| Crystal | Space group | Method | Calculated bandgap [eV] |
|---|---|---|---|
| TlOCl | Pmmn | M06-2X | 4.79 |
| MoSCl | F-43m | HSE06 | 1.83 |